DFT results

[r2SCAN with HSE06 band edges] chalcopyrite Ga2AsP in I-42d, As on P's site, in the growth that favours it most: midgap formation energy = 0.06 eV
[r2SCAN with HSE06 band edges] Ba2BN2F in #62, point defect V_B, optimal growth conditions for forming the defect: midgap formation energy = 0.67 eV
[r2SCAN with HSE06 band edges] baddeleyite-type niobium oxynitride, point defect V_N, in equilibrium with the host's decomposition products (remark: further charges may be stable): midgap formation energy = -0.14 eV
[r2SCAN with HSE06 band edges] hexagonal Li3P in P63/mmc, Er on Li's site, site 2b at 0 0 0.25, in the growth that favours it most (remark: further charges may be stable): midgap formation energy = 0.29 eV
[r2SCAN with HSE06 band edges] Sr5Ge2N6 in #15, point defect S_N, 8f position, fractional coordinates 0.22, 0.07, 0.44, with the compound's decomposition products as reservoirs: midgap formation energy = 1.81 eV
[r2SCAN with HSE06 band edges] CaB2C2 in #140, point defect V_B, optimal growth conditions for forming the defect (remark: further charges may be stable): midgap formation energy = 3.12 eV
[r2SCAN+rVV10 with HSE06 band edges] Ca4As3 in Pbam, interstitial H, in the growth that favours it most: midgap formation energy = 1.04 eV
[r2SCAN+rVV10 with HSE06 band edges] InBiS3 in #11, point defect Sn_Bi, optimal growth conditions for forming the defect (remark: further charges may be stable): midgap formation energy = 0.22 eV
[r2SCAN with HSE06 band edges] ekanite (ThCa2Si8O20), point defect Li_Ca, optimal growth conditions for forming the defect (remark: further charges may be stable): midgap formation energy = 0.42 eV
[r2SCAN with HSE06 band edges] SnAu3P7 in #11, point defect V_P, site 2e, (x, y, z) = (0.26, 0.25, 0.71), μ limit with the lowest defect E_form (remark: further charges may be stable): midgap formation energy = 2.17 eV
[r2SCAN with HSE06 band edges] brannerite-type CdV2O6 in C2/m, Cd vacancy, in the growth that favours it most: midgap formation energy = 2.20 eV
[r2SCAN with HSE06 band edges] SnPtTe in #29, point defect H_i, optimal growth conditions for forming the defect: midgap formation energy = 1.16 eV
[r2SCAN+rVV10 with HSE06 band edges] Pt3Rb2S4 in #69, point defect Ba_Rb, optimal growth conditions for forming the defect (remark: further charges may be stable): midgap formation energy = 1.20 eV
[r2SCAN+rVV10 with HSE06 band edges] MoW2Se6 in #187, point defect Se_Mo, optimal growth conditions for forming the defect: midgap formation energy = 2.99 eV
[r2SCAN with HSE06 band edges] tetragonal chalcocite (copper(I) sulfide), point defect V_Cu, optimal growth conditions for forming the defect: midgap formation energy = 0.25 eV
[r2SCAN with HSE06 band edges] Dy2O3 in Ia-3, Ca on Dy's site, site 8a at 0 0 0, in the growth that favours it most (remark: further charges may be stable): midgap formation energy = -0.21 eV
[r2SCAN with HSE06 band edges] SrBa5O6 in #12, point defect F_O, Wyckoff 8j, (x, y, z) = (0.24, 0.34, 0.74), defect E_f minimized over growth conditions (remark: further charges may be stable): midgap formation energy = -1.35 eV
[r2SCAN with HSE06 band edges] Cd4OS3 in #31, point defect N_S, Wyckoff site 4b, x = 0.25, y = 0.33, z = 0.11, growth conditions minimizing the defect formation energy: midgap formation energy = 3.34 eV
[r2SCAN+rVV10 with HSE06 band edges] HgCdSeS in R3m, F on Se's site, in the growth that favours it most: midgap formation energy = 0.75 eV
[r2SCAN with HSE06 band edges] Cs3B6H12Se4Br in P63mc, N on Se's site, site 6c at 0.23 0.77 0.6, in equilibrium with the phases into which the crystal would decompose: midgap formation energy = 1.77 eV
[r2SCAN+rVV10 with HSE06 band edges] Ba2GeTe2Se2 in P21/m, K on Ba's site, site 2e at 0.23 0.25 0.56, in the growth that favours it most (remark: further charges may be stable): midgap formation energy = -0.03 eV
[r2SCAN+rVV10 with HSE06 band edges] AgIn3P2Te2 in P-4m2, N on Te's site, in the growth that favours it most (remark: further charges may be stable): midgap formation energy = 2.90 eV
[r2SCAN with HSE06 band edges] DyAl3C3 in P63/mmc, C vacancy, site 4f at 1/3 2/3 0.09, in the growth that favours it most (remark: further charges may be stable; By its imaginary polar vibration the perfect crystal would distort at 0 K, and these numbers are for the undistorted form): midgap formation energy = 0.18 eV
[r2SCAN+rVV10 with HSE06 band edges] Sn2Zr3Se8 in #12, point defect Zr_Sn, optimal growth conditions for forming the defect (remark: further charges may be stable): midgap formation energy = 0.52 eV
[r2SCAN with HSE06 band edges] magnesite (MgCO3) in R-3c, N on O's site, in the growth that favours it most (remark: further charges may be stable): midgap formation energy = 2.88 eV
[r2SCAN with HSE06 band edges] Li2OHI in #62, point defect Li_i, optimal growth conditions for forming the defect (remark: further charges may be stable): midgap formation energy = 0.84 eV
[r2SCAN with HSE06 band edges] AgBSe2 in I-42d, As on Se's site, in the growth that favours it most: midgap formation energy = 0.99 eV
[r2SCAN+rVV10 with HSE06 band edges] orthorhombic GeS2 in Fdd2, interstitial H, in the growth that favours it most: midgap formation energy = 1.21 eV
[r2SCAN+rVV10 with HSE06 band edges] ordered BaSe0.8S0.2 in #71, point defect N_S, optimal growth conditions for forming the defect: midgap formation energy = 1.59 eV
[r2SCAN+rVV10 with HSE06 band edges] In2SrP2 in #194, point defect O_P, optimal growth conditions for forming the defect: midgap formation energy = 2.10 eV
[r2SCAN with HSE06 band edges] iridium(III) sulfide in #60, point defect Cu_i, optimal growth conditions for forming the defect: midgap formation energy = 2.66 eV
[r2SCAN with HSE06 band edges] SnPtSe in #29, point defect S_Se, optimal growth conditions for forming the defect: midgap formation energy = 0.14 eV